Compound  Symmetry  System  Functional  Remark  Result
Tb5Ge3B  P63/mcm, no. 193  -  r2SCAN meta-GGA  -  unscreened Drude plasma energy 2.19 eV; minimum unscreened plasma energy over polarizations 1.66 eV; lowest-energy plasmon 14.85 eV; solar absorptance at zero transmittance 50 %; daylight transmittance of a 10 nm film 31 %; width of the energy range where the principal components of Re ε differ in sign 0.00 eV
Sn3Rh4La2Sb  P-4m2, no. 115  -  r2SCAN meta-GGA  metallic, and in good metals electrons carry most of the heat  bulk-to-shear modulus ratio 3.69; longitudinal sound velocity 4.29 km/s; vt 1.92 km/s; vm 2.16 km/s; Debye temperature θD 230 K; amorphous limit of the lattice thermal conductivity 0.58 W m⁻¹ K⁻¹
In4Sc4Y5  I4/m, no. 87  -  r2SCAN meta-GGA  -  In quadrupolar coupling constant CQ (absolute value) 88.1 MHz; highest nuclear quadrupole resonance frequency of indium 14.3 MHz
hexagonal La2O3  P-3m1, no. 164  O self-interstitial (O_i)  HSE06 hybrid DFT  -  E_ZPL (electron capture, initial charge +1) 4.73 eV; reorganization energy for electron capture by the q = +1 defect 1.22 eV; Eem (radiative e⁻ capture, initial charge +1) 3.51 eV; full width at half maximum of the emission band at room temperature for electron capture at charge +1 0.85 eV
α-CuAgPO4  -  -  r2SCAN meta-GGA  -  average on-site IFC (Ag) 56 N/m; average on-site IFC (Cu) 197 N/m; average on-site IFC (P) 921 N/m; average on-site IFC (O) 319 N/m
GaZrPd2  Fm-3m, no. 225  -  r2SCAN meta-GGA  -  volume per atom 16.5 Å3/atom
Sn2SeS3  Cm  -  r²SCAN+rVV10 and r²SCAN  -  C44 39.4 GPa; C55 25.9 GPa; C66 16.4 GPa; C15 -10.0 GPa; C25 -9.0 GPa; C35 -32.1 GPa
EuRbAsS3  P21/c, no. 14  -  r²SCAN+rVV10 shifted to the HSE06 gap  -  calculated absorption threshold measured from the band-gap energy 0.02 eV; photon energy at which the direct absorption coefficient reaches 10 μm⁻¹ 2.23 eV; absorption coefficient at 589 nm from direct transitions 2.0 per μm; photovoltaic efficiency limit of a 0.5 μm film from direct optical transitions 20.6 %
ordered MgSnAs1.5P0.5  C2, no. 5  substitutional Al impurity at the Mg site (Al_Mg), in the growth that favours it most  r²SCAN+rVV10 with HSE06 band edges  -  defect formation energy at the valence band maximum (q = +1) -0.40 eV; defect formation energy at the valence band maximum (q = 0) 1.07 eV
TbCaKBr6  P-31c, no. 163  -  r²SCAN+rVV10  -  mh (∥ ab) 14 m_0; hole effective mass along the c axis 1.3 m_0
RhLa4Sb  C2/c, no. 15  -  r2SCAN meta-GGA  -  Sb 5s PDOS per atom integrated over occupied states 1.5; barycentre of the filled part of the Sb 5s band referenced to the Fermi energy -9.47 eV; Sb 5p PDOS per atom integrated over occupied states 3.6; barycentre of the filled part of the Sb 5p band referenced to the Fermi energy -2.80 eV
weberite-type AlNiNa2F7  -  -  r²SCAN+U shifted to the HSE06 gap  -  n(0) 1.39; clamped-ion dielectric permittivity ε(∞) 1.94; real refractive index (589 nm) 1.40; optical anisotropy Δn in the long-wavelength limit 0.005; birefringence Δn at 589 nm 0.006; V-number 98